Computed values

Ta4CoC2 in Cmcm, no. 63, (130) slab by r2SCAN (remark: on (130), O next to Ta, H to Co and Ta) -> barrier to splitting adsorbed H2O in r2SCAN 0.27 eV, energy of H2O's fragments side by side in r2SCAN -2.54 eV, transition-state energy for splitting H2O in r2SCAN -0.657 eV